We ran DFT (r2SCAN) on Sc2Ni6B (space group Fm-3m) and found that its density is 7.10 g/cm³.